Simulation summary

Compound  Space group  measured  Functional  Result
Al<sub>3</sub>Ag<sub>2</sub>Sr<sub>2</sub>  C2/m, no. 12  -  DFT-r2SCAN  modulus of rigidity (G) 29.6 GPa; tensile modulus 74.9 GPa; lateral contraction ratio ν 0.27; calculated density 4.65 g/cm^3; bulk modulus 52.1 GPa; A^U 0.76
InAu<sub>4</sub>  C2/m, no. 12  -  DFT-r2SCAN  modulus of rigidity (G) 17.5 GPa; tensile modulus 50.4 GPa; lateral contraction ratio ν 0.44; calculated density 16.5 g/cm^3; bulk modulus 133 GPa; A^U 0.94
MoSmO<sub>4</sub>Br  P-1, no. 2  -  DFT-r2SCAN  modulus of rigidity (G) 20.8 GPa; tensile modulus 55.5 GPa; lateral contraction ratio ν 0.34; calculated density 5.02 g/cm^3; bulk modulus 50.1 GPa; A^U 5.1
HfFeSn  F-43m  -  DFT-r2SCAN  modulus of rigidity (G) 58 GPa; tensile modulus 148 GPa
Na<sub>2</sub>HPO<sub>3</sub>·5H<sub>2</sub>O  Pmn2<sub>1</sub>, no. 31  -  DFT-r2SCAN  modulus of rigidity (G) 12 GPa; tensile modulus 32 GPa
BaPd  Pnma  -  DFT-r2SCAN  modulus of rigidity (G) 14.1 GPa; tensile modulus 37.4 GPa; lateral contraction ratio ν 0.33; calculated density 6.62 g/cm^3; bulk modulus 35.7 GPa; A^U 0.39
Pt<sub>4</sub>Mg<sub>2</sub>Si<sub>3</sub>  Cmce, no. 64  -  DFT-r2SCAN  modulus of rigidity (G) 45.9 GPa; tensile modulus 126 GPa; lateral contraction ratio ν 0.37; calculated density 10.8 g/cm^3; bulk modulus 165 GPa; A^U 1.6
CrIn<sub>2</sub>MnO<sub>6</sub>  P1, no. 1  -  r2SCAN+U  modulus of rigidity (G) 77.6 GPa; tensile modulus 204 GPa; lateral contraction ratio ν 0.31; calculated density 6.41 g/cm^3; bulk modulus 174 GPa; A^U 0.22
Pt<sub>3</sub>CoSc<sub>4</sub>  I4/mmm, no. 139  -  DFT-r2SCAN  modulus of rigidity (G) 44.6 GPa; tensile modulus 120 GPa; lateral contraction ratio ν 0.35; calculated density 9.86 g/cm^3; bulk modulus 133 GPa; A^U 0.85
Na2In2SiS6  Cc  density 3.065 g/cm³ (monoclinic, single crystal, calculated from cell, X-ray)  DFT-r2SCAN  modulus of rigidity (G) 10.8 GPa; tensile modulus 28.3 GPa; lateral contraction ratio ν 0.31; calculated density 2.96 g/cm^3; bulk modulus 23.9 GPa; A^U 0.93
double perovskite Cs2AgGaBr6  Fm-3m  -  r2SCAN+rVV10  modulus of rigidity (G) 14 GPa; tensile modulus 37 GPa
AlY<sub>3</sub>C  Pm-3m, no. 221  -  DFT-r2SCAN  modulus of rigidity (G) 70 GPa; tensile modulus 164 GPa
W<sub>2</sub>Ta<sub>2</sub>As  I4/mmm, no. 139  -  DFT-r2SCAN  modulus of rigidity (G) 75 GPa; tensile modulus 203 GPa
Y2Zn7In  P-4m2  -  DFT-r2SCAN  modulus of rigidity (G) 38.1 GPa; tensile modulus 99.1 GPa; lateral contraction ratio ν 0.30; calculated density 6.73 g/cm^3; bulk modulus 82.5 GPa; A^U 0.24
Cr<sub>5</sub>V<sub>3</sub>  P4/mmm, no. 123  -  DFT-r2SCAN  modulus of rigidity (G) 81.9 GPa; tensile modulus 199 GPa; lateral contraction ratio ν 0.21; calculated density 6.72 g/cm^3; bulk modulus 116 GPa; A^U 0.37
CuPdTi  I4mm, no. 107  -  DFT-r2SCAN  modulus of rigidity (G) 56.0 GPa; tensile modulus 152 GPa; lateral contraction ratio ν 0.35; calculated density 8.49 g/cm^3; bulk modulus 170 GPa; A^U 4.9
InAgTeSe  Cc, no. 9  -  r2SCAN+rVV10  modulus of rigidity (G) 13.2 GPa; tensile modulus 36.3 GPa; lateral contraction ratio ν 0.38; calculated density 5.86 g/cm^3; bulk modulus 48.6 GPa; A^U 1.1
Ir<sub>6</sub>RuMn  P-6m2, no. 187  -  DFT-r2SCAN  modulus of rigidity (G) 158 GPa; tensile modulus 409 GPa; lateral contraction ratio ν 0.29; calculated density 19.4 g/cm^3; bulk modulus 326 GPa; A^U 0.28
SrBa<sub>2</sub>Sb<sub>2</sub>  P2<sub>1</sub>/c, no. 14  -  r2SCAN+rVV10  modulus of rigidity (G) 8 GPa; tensile modulus 22 GPa
Sn<sub>2</sub>AgLi<sub>2</sub>  I4<sub>1</sub>/amd, no. 141  -  DFT-r2SCAN  modulus of rigidity (G) 23.1 GPa; tensile modulus 59.7 GPa; lateral contraction ratio ν 0.29; calculated density 5.67 g/cm^3; bulk modulus 48.1 GPa; A^U 1.3
Pt<sub>4</sub>Co<sub>5</sub>  I4/mmm, no. 139  -  DFT-r2SCAN  modulus of rigidity (G) 89 GPa; tensile modulus 236 GPa
Ga<sub>2</sub>Pt<sub>3</sub>La  P6/mmm, no. 191  -  DFT-r2SCAN  modulus of rigidity (G) 74.0 GPa; tensile modulus 192 GPa; lateral contraction ratio ν 0.30; calculated density 13.1 g/cm^3; bulk modulus 159 GPa; A^U 0.13
InNb<sub>4</sub>B<sub>2</sub>As  P-6m2, no. 187  -  DFT-r2SCAN  modulus of rigidity (G) 105 GPa; tensile modulus 260 GPa; lateral contraction ratio ν 0.24; calculated density 7.68 g/cm^3; bulk modulus 167 GPa; A^U 0.22
Ru₄SmB₄  I4₁/acd  -  DFT-r2SCAN  modulus of rigidity (G) 117 GPa; tensile modulus 304 GPa; lateral contraction ratio ν 0.30; calculated density 9.43 g/cm^3; bulk modulus 254 GPa; A^U 0.09
C<sub>7</sub>H<sub>5</sub>ONS  P2<sub>1</sub>, no. 4  -  r2SCAN+rVV10  modulus of rigidity (G) 4.2 GPa; tensile modulus 11.3 GPa; lateral contraction ratio ν 0.35; calculated density 1.59 g/cm^3; bulk modulus 11.9 GPa; A^U 4.7
ZnCa<sub>2</sub>AsP  P2<sub>1</sub>/m, no. 11  -  DFT-r2SCAN  modulus of rigidity (G) 28.2 GPa; tensile modulus 72.6 GPa; lateral contraction ratio ν 0.28; calculated density 3.62 g/cm^3; bulk modulus 56.0 GPa; A^U 0.67
Tl<sub>2</sub>O  R-3m, no. 166  density 10.36 g/cm³ (rhombohedral)  r2SCAN+rVV10  modulus of rigidity (G) 13.8 GPa; tensile modulus 35.7 GPa; lateral contraction ratio ν 0.29; calculated density 10.4 g/cm^3; bulk modulus 26.9 GPa; A^U 0.64
Mg<sub>6</sub>Si<sub>2</sub>N  Fm-3m, no. 225  -  DFT-r2SCAN  modulus of rigidity (G) 45.8 GPa; tensile modulus 112 GPa; lateral contraction ratio ν 0.23; calculated density 2.37 g/cm^3; bulk modulus 68.4 GPa; A^U 0.31
C<sub>18</sub>H<sub>32</sub>N<sub>4</sub>O<sub>4</sub>  P-1, no. 2  -  r2SCAN+rVV10  modulus of rigidity (G) 5.6 GPa; tensile modulus 14.3 GPa; lateral contraction ratio ν 0.29; calculated density 1.26 g/cm^3; bulk modulus 10.4 GPa; A^U 4.1
SnMnTeO<sub>6</sub>  P-31c, no. 163  -  r2SCAN+U  modulus of rigidity (G) 57.9 GPa; tensile modulus 151 GPa; lateral contraction ratio ν 0.30; calculated density 5.98 g/cm^3; bulk modulus 115 GPa; A^U 0.67
InZnSr<sub>6</sub>  I4/mmm, no. 139  -  DFT-r2SCAN  modulus of rigidity (G) 12.3 GPa; tensile modulus 30.0 GPa; lateral contraction ratio ν 0.22; calculated density 3.36 g/cm^3; bulk modulus 17.6 GPa; A^U 0.25
NbTi<sub>4</sub>N<sub>4</sub>  I4/m, no. 87  -  DFT-r2SCAN  modulus of rigidity (G) 154 GPa; tensile modulus 388 GPa